W$_{4}$AlLiSi$_{7}$N$_{16}$ (R$\bar{3}$m, rhombohedral); r²SCAN; volume of the conventional unit cell (hexagonal axes): 1824 Å³; number of formula units Z: 6
calcium niobium nitride CaNbN2 (R-3m); r²SCAN; unit cell volume (hexagonal axes, Z = 3): 145.2 Å³
Ni$_{3}$Co$_{3}$FeHf$_{2}$ (P1, triclinic); MACE-MPA-0 (machine-learned potential); cell volume V: 117.4 Å³; number of formula units Z: 1
Cu$_{4}$LiCo$_{7}$ (Pmm2, orthorhombic); SevenNet-0 (machine-learned potential); unit cell volume: 134.7 Å³; number of atoms in the cell: 12; volume per atom: 11.23 Å³
jamesonite (FePb$_{4}$Sb$_{6}$S$_{14}$); HSEsol; volume of the unit cell (50 atoms): 1183 Å³
FeTiAs (P4/nmm, tetragonal); r²SCAN; unit cell volume (6 atoms): 85.92 Å³
B3 beryllium selenide; GGA-PBEsol; cell volume V (8 atoms): 134.9 Å³
NH4F (P63mc); GGA-PBE; unit cell volume: 124.3 Å³; number of atoms in the cell: 12
trigonal barium silicide (P$\bar{3}$m1, trigonal); GGA-PBEsol; cell volume (Z = 1): 73.27 Å³
Cs$_{2}$POF$_{5}$ (I4mm, tetragonal); SevenNet-l3i5 (machine-learned potential); unit cell volume (Z = 2): 369.9 Å³
VUN$_{2}$ (Pnma, orthorhombic); r²SCAN; unit-cell volume (Z = 4): 184.0 Å³
Cd$_{6}$SSe$_{5}$ (P3m1, trigonal); vdW-DF-cx; unit cell volume (Z = 1): 341.6 Å³